DFT results

crystal	space group	method	size of the spin moment per uranium atom with spin-orbit interaction included [μ_B]	total spin magnetization with SOC [μB per formula unit]
LiPbUCl6	P-31c	r2SCAN+U	2.59	2.89